C$_6$H$_2$B$_2$Cl$_2$Se$_4$ [P$\bar{1}$], at p = 2 GPa by PBEsol+D3(BJ) (remark: doubtful) -> hole effective mass (harmonic mean over directions) 2.115 m_e
Si$_3$Ge$_{11}$ [R3m] by DFT (PBEsol) -> hole effective mass (harmonic mean over directions) 0.069 m_e, polycrystalline shear modulus in the Voigt-Reuss-Hill approximation 52.57 GPa, Young's modulus (Voigt–Reuss–Hill average) 127.3 GPa, C11 150.9 GPa, C12 39.04 GPa
In4AlSb5 [I-4m2] by LAK -> hole effective mass (harmonic mean over directions) 0.097 m_e
BaSr$_3$Bi$_2$O [Immm] by PBEsol+D3 -> hole effective mass (harmonic mean over directions) 0.171 m_e, polycrystalline shear modulus in the Voigt-Reuss-Hill approximation 24.00 GPa, Young's modulus (Voigt–Reuss–Hill average) 60.35 GPa, max. Γ phonon freq. (computed cell) 304.1 cm^-1, Poisson's ratio from the Hill-averaged bulk and shear moduli 0.257, aggregate compressional wave velocity V$_P$ 3.433 km/s